compound; symmetry; case; theory; result
Al10Fe2Ce (110) surface; Cmcm; top layer a half layer of Al, then 3 Al; DFT-r2SCAN; vacuum work function 4.29 eV
Tl3K2Cl5; C2/m; -; DFT-HSE06; "theoretical minimum direct energy gap 3.36 eV; theoretical electronic band gap Eg with SOC included 3.16 eV; theoretical spin-orbit-corrected direct band-gap energy 3.21 eV"